First-principles data

monoclinic VAu8Al2 (Cm)
functional: r2SCAN meta-GGA
quadrupole coupling size (Al): 5.71 MHz
highest NQR line (Al): 1.65 MHz

monoclinic CoV2F9 (C2)
functional: r²SCAN+U
quadrupole coupling size (V): 8.27 MHz
highest NQR line (V): 1.62 MHz